First-principles data

* BaLiIn₃ intermetallic in I-4m2, on the lattice of BaZnIn3: DFT-PBEsol lowest zone-center optical phonon frequency (negative if imaginary) 44.63 cm-1
* potassium gold sulfide KAuS in Cmcm: DFT-r2SCAN lowest zone-center optical phonon frequency (negative if imaginary) 42.46 cm-1, average lattice thermal conductivity at 300 K 1.092 W m-1 K-1, mean κ_lat of the monoisotopic crystal at T = 300 K 1.096 W m-1 K-1
* lanthanum platinum arsenide La₂Pt₆As in C2/m: DFT-r2SCAN size of the As NMR quadrupolar coupling C_Q 19.2 MHz, highest zero-field quadrupole resonance frequency of the As nuclei 9.87 MHz
* CaY₂Pd₃Al₃ intermetallic in Amm2: DFT-r2SCAN L* 74, a* value 6, b* 4, C*_ab 7
* chalcopyrite CuGaS₂ in I-42d: DFT-HSE06 κ_L along the highest-κ_L direction (BTE, HSE06, 300 K) 10.15 W m-1 K-1
* CeBi₂O₄Br in P4/mmm: r2SCAN+U V/N 18.2 A^3/atom
* TeSe2 in P21, holes: r2SCAN+SOC (remark: The undoped crystal's own electrons and holes change the coefficient by 10 μV/K or more up to 10¹⁸ per cm³ at 900 K, and the second set's often at heavier doping and lower temperature too. Those values hang on the gap, and on giving electrons and holes the same relaxation time. r2SCAN usually makes a gap too narrow. HSE06 gives these bands a gap of 1.25 eV) peak τ-scaled power factor σS²/τ at 300 K 12 ×10¹⁰ W/(m K² s), peak τ-scaled power factor σS²/τ at 600 K 31 ×10¹⁰ W/(m K² s), peak τ-scaled power factor σS²/τ at 900 K 47 ×10¹⁰ W/(m K² s)
* Ag3Zn2Al2 in P-1: DFT-r2SCAN imaginary part of the interband dielectric function at 3 eV 9.4, imaginary part of the interband dielectric function at 5 eV 3.3
* TiPdAg intermetallic in I4mm: DFT-r2SCAN unscreened plasma frequency 3.67 eV, RMS Fermi velocity 4.03 ×10⁵ m/s, bulk resistivity × electron mean free path 15.8 ×10⁻¹⁶ Ω m², lowest plasma frequency ω_p 3.28 eV, Drude plasma energy (maximum over directions) 3.85 eV, ρλ along the most favorable axis 14.9 ×10⁻¹⁶ Ω m²
* BaSr2Y2Cu2PtO10 in Cm: r2SCAN+U V/N 13.8 A^3/atom
* RbAlC2O6 in R-3, neutral Al vacancy, 40-atom cell, from the pure elements: DFT-PBEsol defect formation enthalpy ΔH_f 12.05 eV
* zinc-blende GaAs in F-43m, Pb on Ga's site, in the growth that favours it most: r2SCAN with HSE06 band edges formation energy ΔE_f with the Fermi level at the center of the bandgap 0.97 eV